With r2SCAN+rVV10, we obtain for ScTlGeCl6 [P312] a main component Vzz of the EFG tensor at Tl of -2.03 ×10²¹ V/m², an electric field gradient asymmetry η at the thallium nucleus of 0.00, a main component Vzz of the EFG tensor at Sc of -0.21 ×10²¹ V/m², an electric field gradient asymmetry η at the scandium nucleus of 0.00, an abs(CQ) for Sc of 1.14 MHz and a position of the highest-frequency peak in the scandium NQR spectrum of 0.245 MHz.
With r²SCAN, we obtain for BiLi2IO6 [R-3] a main component Vzz of the EFG tensor at O of 15.0 ×10²¹ V/m², an electric field gradient asymmetry η at the oxygen nucleus of 0.17, an abs(CQ) for O of 9.28 MHz and a position of the highest-frequency peak in the oxygen NQR spectrum of 2.77 MHz.
Calculations on Pt5Pd2P2 [P-1] with r²SCAN yield a main component Vzz of the EFG tensor at P of -2.33 ×10²¹ V/m² and an electric field gradient asymmetry η at the phosphorus nucleus of 0.79.
Calculations on CoMg4Y [Pmma] with r²SCAN yield a main component Vzz of the EFG tensor at Y of 4.93 ×10²¹ V/m², an electric field gradient asymmetry η at the yttrium nucleus of 0.17, a main component Vzz of the EFG tensor at Co of 6.42 ×10²¹ V/m², an electric field gradient asymmetry η at the cobalt nucleus of 0.68, an abs(CQ) for Co of 65.2 MHz and a position of the highest-frequency peak in the cobalt NQR spectrum of 13.3 MHz.
With r²SCAN, we obtain for Au6Pd5Ti [Cmmm] a main component Vzz of the EFG tensor at Ti of -0.72 ×10²¹ V/m², an electric field gradient asymmetry η at the titanium nucleus of 0.95, an abs(CQ) for Ti of 4.28 MHz and a position of the highest-frequency peak in the titanium NQR spectrum of 0.828 MHz.
Calculations on PuLaO5 [C2/c] with r2SCAN+U yield a main component Vzz of the EFG tensor at La of 5.85 ×10²¹ V/m², an electric field gradient asymmetry η at the lanthanum nucleus of 0.30, an abs(CQ) for La of 29.1 MHz and a position of the highest-frequency peak in the lanthanum NQR spectrum of 6.19 MHz.
Calculations on ZnAu5Ag2 [I4/mmm] with r²SCAN yield a main component Vzz of the EFG tensor at Ag of -2.07 ×10²¹ V/m², an electric field gradient asymmetry η at the silver nucleus of 0.00, a main component Vzz of the EFG tensor at Zn of -0.36 ×10²¹ V/m², an electric field gradient asymmetry η at the zinc nucleus of 0.00, an abs(CQ) for Zn of 1.07 MHz and a position of the highest-frequency peak in the zinc NQR spectrum of 0.322 MHz.
Calculations on RbNdSnBr6 [P312] with r2SCAN+rVV10 yield a main component Vzz of the EFG tensor at Rb of 0.57 ×10²¹ V/m², an electric field gradient asymmetry η at the rubidium nucleus of 0.00, an abs(CQ) for Rb of 1.85 MHz, a position of the highest-frequency peak in the rubidium NQR spectrum of 0.925 MHz, a main component Vzz of the EFG tensor at Sn of 0.143 ×10²¹ V/m² and an electric field gradient asymmetry η at the tin nucleus of 0.00.
Calculations on AuSrBaGe2Si [Fmmm] with r²SCAN yield a main component Vzz of the EFG tensor at Si of 2.03 ×10²¹ V/m².
With r²SCAN, we obtain for CoFe3La2Si4 [P-4m2] a main component Vzz of the EFG tensor at La of -7.59 ×10²¹ V/m², an electric field gradient asymmetry η at the lanthanum nucleus of 0.09, an abs(CQ) for La of 37.8 MHz, a position of the highest-frequency peak in the lanthanum NQR spectrum of 8.10 MHz, a main component Vzz of the EFG tensor at Co of 0.69 ×10²¹ V/m² and an electric field gradient asymmetry η at the cobalt nucleus of 0.56.
Calculations on RuK2ONCl5 [Pnma] with r²SCAN yield a main component Vzz of the EFG tensor at K of 0.70 ×10²¹ V/m², an electric field gradient asymmetry η at the potassium nucleus of 0.59, an abs(CQ) for K of 1.03 MHz, a position of the highest-frequency peak in the potassium NQR spectrum of 0.542 MHz, a main component Vzz of the EFG tensor at Ru of 4.05 ×10²¹ V/m² and an electric field gradient asymmetry η at the ruthenium nucleus of 0.19.
With r²SCAN, we obtain for Au2Pd4Sr [I4/mmm] a main component Vzz of the EFG tensor at Pd of 6.07 ×10²¹ V/m², an electric field gradient asymmetry η at the palladium nucleus of 0.75, an abs(CQ) for Pd of 96.9 MHz and a position of the highest-frequency peak in the palladium NQR spectrum of 26.7 MHz.
With r²SCAN, we obtain for YPd4GaAl2 [R-3m] a main component Vzz of the EFG tensor at Al of 2.34 ×10²¹ V/m², an electric field gradient asymmetry η at the aluminum nucleus of 0.00, an abs(CQ) for Al of 8.31 MHz and a position of the highest-frequency peak in the aluminum NQR spectrum of 2.49 MHz.
With r²SCAN, we obtain for MnFe2Co [I4/mmm] a main component Vzz of the EFG tensor at Mn of -0.41 ×10²¹ V/m², an electric field gradient asymmetry η at the manganese nucleus of 0.00, an abs(CQ) for Mn of 3.24 MHz, a position of the highest-frequency peak in the manganese NQR spectrum of 0.971 MHz, a main component Vzz of the EFG tensor at Fe of 3.29 ×10²¹ V/m² and an electric field gradient asymmetry η at the iron nucleus of 0.00.
With r²SCAN, we obtain for PtRhRuV [Pmmm] a main component Vzz of the EFG tensor at V of 0.80 ×10²¹ V/m², an electric field gradient asymmetry η at the vanadium nucleus of 0.30, an abs(CQ) for V of 1.01 MHz, a position of the highest-frequency peak in the vanadium NQR spectrum of 0.214 MHz and a main component Vzz of the EFG tensor at Ru of -3.71 ×10²¹ V/m².
With r2SCAN+rVV10, we obtain for SnPu3Rb4Te8 [R-3m] a main component Vzz of the EFG tensor at Sn of -2.52 ×10²¹ V/m² and an electric field gradient asymmetry η at the tin nucleus of 0.00.
With r²SCAN, we obtain for Ga2Zn2LaCa [P-3m1] a main component Vzz of the EFG tensor at Ga of 7.40 ×10²¹ V/m², an electric field gradient asymmetry η at the gallium nucleus of 0.00, an abs(CQ) for Ga of 30.6 MHz and a position of the highest-frequency peak in the gallium NQR spectrum of 15.3 MHz.
Calculations on Ga2In5Y4 [P2/m] with r²SCAN yield a main component Vzz of the EFG tensor at Ga of 1.72 ×10²¹ V/m², an electric field gradient asymmetry η at the gallium nucleus of 0.97, an abs(CQ) for Ga of 7.13 MHz and a position of the highest-frequency peak in the gallium NQR spectrum of 4.09 MHz.
Calculations on CaAg4Zn2Al [R-3m] with r²SCAN yield a main component Vzz of the EFG tensor at Ca of -0.49 ×10²¹ V/m², an electric field gradient asymmetry η at the calcium nucleus of 0.00, an abs(CQ) for Ca of 0.479 MHz, a position of the highest-frequency peak in the calcium NQR spectrum of 0.103 MHz, a main component Vzz of the EFG tensor at Zn of 3.21 ×10²¹ V/m² and an electric field gradient asymmetry η at the zinc nucleus of 0.00.
Calculations on Au4Cu4Pt [I4/mmm] with r²SCAN yield a main component Vzz of the EFG tensor at Cu of -0.91 ×10²¹ V/m², an electric field gradient asymmetry η at the copper nucleus of 0.10, an abs(CQ) for Cu of 4.84 MHz and a position of the highest-frequency peak in the copper NQR spectrum of 2.42 MHz.
With r²SCAN, we obtain for Pt3ZrCa2Ge4 [P-4m2] a main component Vzz of the EFG tensor at Ca of 1.22 ×10²¹ V/m², an electric field gradient asymmetry η at the calcium nucleus of 0.55, an abs(CQ) for Ca of 1.21 MHz, a position of the highest-frequency peak in the calcium NQR spectrum of 0.250 MHz, a main component Vzz of the EFG tensor at Zr of 2.46 ×10²¹ V/m² and an electric field gradient asymmetry η at the zirconium nucleus of 0.00.
Calculations on Rb2CrCl5·H2O [Pnma] with r2SCAN+U yield a main component Vzz of the EFG tensor at H of 3.63 ×10²¹ V/m², an electric field gradient asymmetry η at the hydrogen nucleus of 0.13, an abs(CQ) for H of 0.251 MHz and a position of the highest-frequency peak in the hydrogen NQR spectrum of 0.197 MHz.
Calculations on AlIn2Ag8 [C2/m] with r²SCAN yield a main component Vzz of the EFG tensor at In of 14.7 ×10²¹ V/m², an electric field gradient asymmetry η at the indium nucleus of 0.11, an abs(CQ) for In of 274 MHz, a position of the highest-frequency peak in the indium NQR spectrum of 45.7 MHz, a main component Vzz of the EFG tensor at Al of 3.35 ×10²¹ V/m² and an electric field gradient asymmetry η at the aluminum nucleus of 0.25.
With r2SCAN+rVV10, we obtain for GdRbSiSe4 [P21] a main component Vzz of the EFG tensor at Rb of 2.54 ×10²¹ V/m², an electric field gradient asymmetry η at the rubidium nucleus of 0.39, an abs(CQ) for Rb of 8.21 MHz, a position of the highest-frequency peak in the rubidium NQR spectrum of 4.21 MHz, a main component Vzz of the EFG tensor at Gd of -7.13 ×10²¹ V/m² and an electric field gradient asymmetry η at the gadolinium nucleus of 0.72.
Calculations on Os2RaF12 [P-1] with r2SCAN+rVV10 yield a main component Vzz of the EFG tensor at Ra of 9.04 ×10²¹ V/m² and an electric field gradient asymmetry η at the radium nucleus of 0.40.
With r2SCAN+U, we obtain for Fe2GdRaO5 [P4/mmm] a main component Vzz of the EFG tensor at Ra of 21.4 ×10²¹ V/m², an electric field gradient asymmetry η at the radium nucleus of 0.03, a main component Vzz of the EFG tensor at Gd of 1.34 ×10²¹ V/m², an electric field gradient asymmetry η at the gadolinium nucleus of 0.36, an abs(CQ) for Gd of 41.1 MHz and a position of the highest-frequency peak in the gadolinium NQR spectrum of 21.0 MHz.
With r2SCAN+rVV10, we obtain for InCdKBr6 [P-31c] a main component Vzz of the EFG tensor at K of -0.51 ×10²¹ V/m², an electric field gradient asymmetry η at the potassium nucleus of 0.00, an abs(CQ) for K of 0.748 MHz, a position of the highest-frequency peak in the potassium NQR spectrum of 0.374 MHz, a main component Vzz of the EFG tensor at Cd of 0.46 ×10²¹ V/m² and an electric field gradient asymmetry η at the cadmium nucleus of 0.00.
With r²SCAN, we obtain for V6PtSb [Pm-3] a main component Vzz of the EFG tensor at V of 3.31 ×10²¹ V/m², an electric field gradient asymmetry η at the vanadium nucleus of 0.03, an abs(CQ) for V of 4.17 MHz, a position of the highest-frequency peak in the vanadium NQR spectrum of 0.893 MHz, a main component Vzz of the EFG tensor at Sb of 0.96 ×10²¹ V/m² and an electric field gradient asymmetry η at the antimony nucleus of 0.08.
With r2SCAN+U, we obtain for WGaBa2O6 [R-3m] a main component Vzz of the EFG tensor at Ga of 0.74 ×10²¹ V/m², an electric field gradient asymmetry η at the gallium nucleus of 0.00, an abs(CQ) for Ga of 3.06 MHz and a position of the highest-frequency peak in the gallium NQR spectrum of 1.53 MHz.
Calculations on Mg8Pd2Ag [C2/m] with r²SCAN yield a main component Vzz of the EFG tensor at Ag of 3.34 ×10²¹ V/m² and an electric field gradient asymmetry η at the silver nucleus of 0.83.
With r²SCAN, we obtain for Au5BaSi2 [Pnma] a main component Vzz of the EFG tensor at Ba of -1.87 ×10²¹ V/m², an electric field gradient asymmetry η at the barium nucleus of 0.06, an abs(CQ) for Ba of 10.7 MHz and a position of the highest-frequency peak in the barium NQR spectrum of 5.35 MHz.
With r²SCAN, we obtain for InTiCu2 [P63/mmc] a main component Vzz of the EFG tensor at Cu of -0.98 ×10²¹ V/m², an electric field gradient asymmetry η at the copper nucleus of 0.00, an abs(CQ) for Cu of 5.20 MHz, a position of the highest-frequency peak in the copper NQR spectrum of 2.60 MHz, a main component Vzz of the EFG tensor at Ti of -1.44 ×10²¹ V/m² and an electric field gradient asymmetry η at the titanium nucleus of 0.00.